Q: What does MACE-MPA-0 (machine-learned potential) give for Ni2GeSi [Pmn2_1]?
A: The volume of the unit cell is 102.8 Å³ and the number of atoms in the cell is 8.

Task: estimate the GFN1-xTB (tight binding) result for Co4RuSi10 [R-3m].
Answer: cell volume V (hexagonal axes, 45 atoms) 641.8 Å³

Task: estimate the HSE result for ZrTi2WC4 [C2/m].
Answer: cell volume (Z = 2) 170.5 Å³

Q: What does HSE give for V2Pd [P4/nmm]?
A: The unit cell volume is 81.90 Å³, the number of atoms in the cell is 6 and the volume per atom is 13.65 Å³.

Task: estimate the PET-OMat-S (machine-learned potential) result for LuCoC2 [Amm2].
Answer: cell volume V (8 atoms) 91.02 Å³

Q: What does r2SCAN+rVV10 give for BaCs2Br4 [Cc]?
A: The cell volume V is 1075 Å³ and the number of atoms in the cell is 28.

Task: estimate the r²SCAN result for AlPTe2Se2 [P1].
Answer: unit cell volume 183.7 Å³ and number of atoms in the cell 6

Task: estimate the r²SCAN result for OsFeO4 [C2/m].
Answer: unit-cell volume 252.0 Å³ and number of atoms in the cell 24

Q: What does LDA give for CsTlCu2Br3Cl [P1]?
A: The unit cell volume (Z = 1) is 240.5 Å³.

Q: What does SevenNet-0 (machine-learned potential) give for Al4Fe5Si [P4/mmm]?
A: The unit-cell volume is 115.8 Å³, the number of formula units Z is 1 and the volume per atom is 11.58 Å³.

Task: estimate the GGA-PBE result for CuZrHfP [P2_1/m].
Answer: volume of the unit cell (Z = 2) 135.4 Å³

Task: estimate the r²SCAN result for V2Cd3O8 [Pmc2_1].
Answer: cell volume V 364.0 Å³ and number of atoms in the cell 26

Task: estimate the r²SCAN result for HgCu2SiTe3S [Cm].
Answer: unit-cell volume (Z = 2) 410.2 Å³

Task: estimate the LDA result for Y27Ge53 [C2].
Answer: conventional cell volume 3301 Å³ and number of formula units Z 2

Q: What does GGA-PBEsol give for Zn4La3Mg [R-3m]?
A: The volume of the unit cell (hexagonal axes, Z = 3) is 565.2 Å³.

Q: What does r2SCAN+rVV10 give for CuLa4O7 [C2/m]?
A: The unit-cell volume (24 atoms) is 360.0 Å³.